DFT results

crystal; symmetry; functional; remark; undoped a-axis Seebeck coefficient at 900 K [uV/K]; undoped thermopower at 900 K with ∇T along b [uV/K]; Seebeck coefficient Sc of the undoped material at 900 K [uV/K]
Ca2PtO4; Pbam; r2SCAN+SOC; The undoped crystal's own electrons and holes change the coefficient by 10 μV/K or more up to 10¹⁸ per cm³ at 900 K, and the second set's often at heavier doping and lower temperature too. Those values hang on the gap, and on giving electrons and holes the same relaxation time. r2SCAN usually makes a gap too narrow. HSE06 gives these bands a gap of 2.85 eV; -518; 670; -484